Task: estimate the r²SCAN result for indium niobate (space group Pnc2) (T = 300 K).
Answer: phonon frequency below which 50% of the heat is carried 68 cm⁻¹ and phonon frequency below which 90% of the heat is carried 174 cm⁻¹

Q: What does HSE06 give for NaHgPS4 (space group I-4)?
A: The calculated band gap is 3.3 eV.

Q: What does HSE06 give for Ar migration by the interstitial mechanism in HfO2 (polar orthorhombic, charge 0) (remark: r2SCAN's value in the smaller cell, where this and the later corrections are taken, differs from the larger cell's by 0.24 eV; this method missed its lab check)?
A: The migration energy Em parallel to [1 0 0] is 1.59 eV.

Task: estimate the r²SCAN result for Y2Mg3Cu (space group R-3m).
Answer: worst-axis ρ0λ 18.1 ×10⁻¹⁶ Ω m²